Task: estimate the r²SCAN result for RuPS [#14].
Answer: rms atomic displacement of ruthenium per Cartesian direction at 298 K 0.047 Å, rms atomic displacement of phosphorus per Cartesian direction at 298 K 0.057 Å and rms atomic displacement of sulfur per Cartesian direction at 298 K 0.056 Å